Calculated properties

[GFN1-xTB (tight binding)] Ag: cell volume V = 75.62 Å³, number of atoms in the cell = 4
[rev-vdW-DF2] trigonal SnZrWSe6 (space group No. 156): unit cell volume = 214.2 Å³, number of formula units Z = 1, volume per atom = 23.80 Å³
[PET-OMAD-S (machine-learned potential)] trigonal In2AlSb2As (space group No. 156): unit cell volume (6 atoms) = 183.4 Å³
[MACE-MPA-0 (machine-learned potential)] trigonal Sc2InGaO6 (space group No. 164): cell volume = 125.9 Å³, number of atoms in the cell = 10
[PBE+D3(BJ)] Nb3ReS4Se4 (space group P3m1): unit cell volume (Z = 1) = 233.1 Å³
[PBEsol] tetragonal TaNbC2 (space group No. 123): unit-cell volume = 43.90 Å³, number of formula units Z = 1
[PBE] Y4MnFe2B6 (space group R-3m): unit cell volume (hexagonal axes, 39 atoms) = 548.7 Å³
[r2SCAN] tetragonal Zr10MnBi5 (space group No. 97): volume of the unit cell (Z = 2) = 733.4 Å³
[BEEF-vdW] orthorhombic CaYSn2 (space group No. 38): volume of the conventional unit cell (Z = 2) = 233.9 Å³, volume per atom = 29.23 Å³
[r2SCAN] half-Heusler MnNiSb: cell volume (Z = 4) = 204.8 Å³, volume per atom = 17.07 Å³
[PBEsol] rhombohedral LiUO3 (space group No. 167): unit-cell volume (hexagonal axes) = 380.8 Å³, number of formula units Z = 6
[r2SCAN+D3(BJ)] trigonal W3MoS7Te (space group No. 156): unit-cell volume = 224.9 Å³, number of formula units Z = 1, volume per atom = 18.74 Å³